A random mixed crystal of Y0.25Bi0.75VO4 (I41/amd) was studied in DFT (r2SCAN), where its cell volume per atom equals 14.1 Å3/atom.
Within r2SCAN+rVV10, C16H13BrO4 (P-1) is found to have a formation energy relative to the convex hull of 237 meV per atom, a cohesive energy (E_coh) of 5.11 eV/atom and a density of 1.75 g/cm^3.
Sc4MgPd2Zn (R-3m) was studied in DFT (r2SCAN), where its shortest Sc–Zn bond length equals 2.80 Å, its shortest Sc–Pd bond length equals 2.83 Å and its shortest Sc–Mg bond length equals 2.95 Å.
Ca2Mn2Si2C (C2/m) was studied in DFT (r2SCAN), where its molecular-field ordering temperature equals 1680 K, its asymptotic Curie temperature equals 591 K and its magnon bandwidth W equals 603 meV.
LiZrPdTl (F-43m) was studied in hybrid DFT (HSE06), where its theoretical band-gap energy equals 0.73 eV.
cobalt metaborate (C2/c) was studied in r2SCAN+U, where its electron DOS mass m_de equals 17 m0, its N_c at 300 K equals 1.7e+21 cm⁻³, its separation between the lowest conduction band and the next one of the same spin equals 0.17 eV, its effective mass of holes equals 8.4 m0, its hole density-of-states effective mass equals 7.4 m0 and its effective density of states at the valence band edge at 300 K equals 5.1e+20 cm⁻³.
Within DFT (r2SCAN), AgGa2Al5 (I4/mmm) is found to have a principal EFG component V_zz at the Ag site of -1.29 ×10²¹ V/m², an EFG asymmetry parameter η at the Ag site of 0.06, a principal EFG component V_zz at the Ga site of 1.54 ×10²¹ V/m², an EFG asymmetry parameter η at the Ga site of 0.17, a Ga quadrupolar coupling constant C_Q (absolute value) of 6.35 MHz and a highest Ga NQR frequency of 3.19 MHz.
Ba2EuPuO6 (P21/c) was studied in DFT (r2SCAN), where its formation energy relative to the convex hull equals 0.0 meV per atom, its cohesive energy (E_coh) equals 5.83 eV/atom, its density equals 7.65 g/cm^3 and its formation enthalpy with spin-orbit coupling equals -3.223 eV/atom.
Within DFT (r2SCAN), Na_i migration in tin(II) oxide (P4/nmm) (tetragonal, 1+ charge state) is found to have a migration barrier in the (0 0 1) plane of 0.56 eV and an upper limit on E_mig for 3D diffusion of 1.32 eV.
Nb6VNi (I4/mmm) was studied in DFT (r2SCAN), where its shortest Nb–Ni bond length equals 2.75 Å, its shortest Nb–V bond length equals 2.75 Å and its Nb–Nb nearest-neighbor distance equals 2.79 Å.
cubic K3Sb (Fm-3m) was studied in r2SCAN and r2SCAN+rVV10, where its ε_∞ equals 5.82, its ionic dielectric constant equals 8.43, its index of refraction (n) equals 2.41, its birefringence δ equals 0.000, its below-gap reflectance equals 0.171 and its electronic polarizability equals 21.7 Å³ per formula unit.
Within DFT (r2SCAN), Sc2InAlC (P4/mmm) is found to have an average Bader charge of Sc of 1.54 e, an average Bader charge of In of -1.74 e, an average Bader charge of Al of 1.50 e and an average Bader charge of C of -2.83 e.
Sr2Pt4ZnSi3 (P-4m2) was studied in DFT (r2SCAN), where its ρλ along the worst axis equals 27.4 ×10⁻¹⁶ Ω m².
Within DFT (r2SCAN), barium copper niobate (C2/m) (remark: has imaginary modes) is found to have a largest imaginary phonon frequency of -40 cm^-1, a max. phonon frequency of 797 cm^-1 and a frequency of the highest longitudinal optical (LO) mode at the Γ point of 789 cm^-1.
TbPd2Si2 (I4/mmm) was studied in r2SCAN, from the optical spectrum, where its Drude plasma frequency equals 5.59 eV.
Within DFT (r2SCAN), LiGaOS (Pmc21) is found to have a theoretical minimum direct band gap of 3.94 eV.
Within DFT (r2SCAN), In2CN2O2 (P63/mmc) (remark: without LO-TO splitting) is found to have a highest-frequency Γ mode without LO–TO splitting of 2227 cm^-1.
Within DFT (r2SCAN), Hf2MoAu (P4/mmm) is found to have an interband contribution to ε_2 at 3 eV of 19 and an interband contribution to ε_2 at 5 eV of 10.
CaAgZnGe2 (I-4m2) was studied in DFT (r2SCAN), where its avg. Bader vol. (Ca) equals 14.5 Å^3, its avg. Bader vol. (Ag) equals 21.1 Å^3, its avg. Bader vol. (Zn) equals 16.2 Å^3 and its avg. Bader vol. (Ge) equals 23.5 Å^3.
Within DFT (r2SCAN), Sr(SCN)2 (C2/c) is found to have a S quadrupolar coupling constant C_Q (absolute value) of 35.7 MHz and a highest S NQR frequency of 17.9 MHz.
Cd2HgZn2Te5 (R3m) (R3m order with 30% unlike pairs) was studied in Stillinger-Weber (force field), where its incompressibility equals 47 GPa.
Within r2SCAN+U+rVV10 and HSE06, potassium tetrachloridoferrate(III) (Pnna) is found to have a static ε_r of 4.7.
Within r2SCAN+rVV10, AlNS2Cl6 (P21/m) is found to have an avg. Bader vol. (Al) of 4.5 Å^3, an avg. Bader vol. (N) of 14.6 Å^3, an avg. Bader vol. (S) of 19.6 Å^3 and an avg. Bader vol. (Cl) of 31.6 Å^3.
Mn4FeGa (C2/m) was studied in DFT (r2SCAN), where its elastic constant C44 equals 121 GPa, its elastic constant C55 equals 81.9 GPa, its elastic constant C66 equals 107 GPa, its elastic constant C15 equals -17.3 GPa, its elastic constant C25 equals -7.0 GPa and its elastic constant C35 equals 21.9 GPa.